Calculated properties

Task: estimate the hybrid DFT (HSE06) result for Cu2HfSSe2 (C2/m) (remark: doubtful: the k-points may have missed a band edge, or a crossing of bands).
Answer: computed band gap 1.6 eV

Task: estimate the hybrid DFT (HSE06) result for Ge2SiAs4 (I-4).
Answer: computed band gap 0.4 eV

Task: estimate the DFT (r2SCAN) result for ThCr2Si2-type Ni₂SmAs₂ (remark: 4f levels left out).
Answer: computed band gap 0.0 eV

Q: What does hybrid DFT (HSE06) give for tremolite Ca₂Mg₅Si₈O₂₄H₂?
A: The computed band gap is 6.9 eV.

Q: What does hybrid DFT (HSE06) give for La12Ir5OsO36 (P-1)?
A: The computed band gap is 1.2 eV.

Task: estimate the B3PW91 result for Ti₂La₂O₅Se₂ (I4/mmm, tetragonal) (in the La₂Hf₂O₅Se₂ lattice).
Answer: computed band gap 1.7 eV

Q: What does optB88-vdW give for the tungsten molybdenum telluride WMo₂Te₆ (C2/m, monoclinic)?
A: The computed band gap is 0.0 eV.

Q: What does hybrid DFT (HSE06) give for Ti2Sb (P63/mmc)?
A: The computed band gap is 0.0 eV.